First-principles data

[DFT (r2SCAN)] Ba3SrSi2 (space group Pmc21), at 600 K: median mean free path (MFP) of heat-conducting phonons = 8.3 nm, median v_g (heat carriers) = 1.5 km/s, median phonon scattering time for heat-carrying modes = 4.5 ps
[DFT (r2SCAN)] monoclinic Sr2Ga2SiO7 (space group #4): electric field gradient V_zz at Si = -2.78 ×10²¹ V/m², EFG asymmetry parameter η at the Si site = 0.11
[r2SCAN+rVV10] monoclinic Cs3TiTe3 (space group #12): Ti spin moment magnitude (with SOC) = 0.45 Bohr magnetons
[r2SCAN+rVV10] Ca4La2Bi3O2 (space group I4/mmm) (remark: metallic, and in good metals electrons carry most of the heat): bulk modulus divided by modulus of rigidity = 1.58, compressional wave velocity = 4.03 km/s, sound velocity v_T (shear mode) = 2.36 km/s, average sound velocity = 2.61 km/s, θ_Debye = 260 K, minimum lattice contribution to the thermal conductivity = 0.54 W m⁻¹ K⁻¹
[hybrid DFT (HSE06)] (10-1)-oriented double perovskite Sr2NdSbO6 surface, O-terminated, with O and O beneath, from the bulk band edges (remark: 4f levels left out): surface electron affinity = 1.09 eV
[hybrid DFT (HSE06)] amorphous SnO2, H on O's site (remark: this method failed its lab check; a learned potential made the glass; only 2 of 6 sites gave a value): standard deviation of the (+1/-1) trap level above E_V among sites = 0.00 eV
[r2SCAN with HSE06 band edges] rhombohedral Mg3TeO6 (space group #146), Mg monovacancy (V_Mg), Wyckoff 3a (0, 0, 0.49), at the chemical potential limit that most favors the defect: formation energy for E_F in the middle of the band gap = 3.03 eV
[HSE06 + spin-orbit coupling] BaZnS2 (space group Pnma), electrons: 300 K Seebeck coefficient when doped to 1e+18 carriers per cubic centimeter = -395 μV/K, 300 K Seebeck coefficient when doped to 1e+19 carriers per cubic centimeter = -206 μV/K, 300 K Seebeck coefficient when doped to 1e+20 carriers per cubic centimeter = -66 μV/K